DFT results

With r²SCAN+rVV10, we obtain for a-Se$_{0.91}$In$_{0.09}$ a ρ of 4.488 g/cm3, a modulus of elasticity in tension of 14.268 GPa, an average coordination number Z of 2.308 and an average bond length of 2.461 Å.
With r2SCAN, we obtain for Y$_{8}$C$_{4}$Bi (space group C2/m) a mass density of 5.51 g/cm3.
Calculations on ScRuNOF$_{6}$ (space group Cm) with optB86b-vdW yield a mass density of 3.08 g/cm3 and an energy above the convex hull of competing phases of 37 meV per atom.
With r2SCAN, we obtain for AlGe$_{3}$MoN$_{5}$ (space group P1) a mass density of 5.46 g/cm3, an energy above the convex hull of competing phases of 19 meV per atom, a cohesive energy of 5.00 eV per atom and a D(E$_{F}$) of 0.05 per eV per atom.
Calculations on TiVC$_{2}$ (space group R$\bar{3}$m) with r2SCAN yield a mass density of 5.39 g/cm3, a cohesive energy of 6.91 eV per atom and a D(E$_{F}$) of 0.40 per eV per atom.
Calculations on LaMnOSe$_{2}$ (space group C2/m) with r2SCAN yield a mass density of 6.25 g/cm3.
Calculations on Y$_{2}$Co$_{4}$SiGe (space group Amm2) (spins alternating (010) planes) with PBEsol yield a mass density of 7.008 g/cm3 and a mean NN distance of 2.412 Å.
With r²SCAN+rVV10, we obtain for a-Sn$_{0.6}$Mg$_{0.24}$Ge$_{0.16}$O$_{1.76}$ (remark: a learned potential made the glass) a ρ of 5.67 g/cm3.
With PBEsol, we obtain for MnRu$_{3}$ (space group Pmmn) a mass density of 11.77 g/cm3, a mean NN distance of 2.563 Å, a cell parameter a of 4.163 Å, a lattice parameter b of 5.290 Å, a cell length c of 4.589 Å and a mean distance d$_{avg}$ of the 12 nearest atoms from the Ru site of 2.617 Å.
Calculations on BaRuGaP (space group P4/nmm) with r2SCAN (remark: elastically unstable) yield a mass density of 5.84 g/cm3.
Calculations on RbPaAs$_{2}$ (space group R$\bar{3}$m) with r2SCAN yield a mass density of 6.13 g/cm3, an energy above the convex hull of competing phases of -103 meV per atom and a cohesive energy of 4.22 eV per atom.
With r2SCAN, we obtain for K2Ag3Pb2O6 (space group P-31m) a mass density of 6.89 g/cm3, an energy above the convex hull of competing phases of 43 meV per atom, a cohesive energy of 3.43 eV per atom and a D(E$_{F}$) of 0.12 per eV per atom.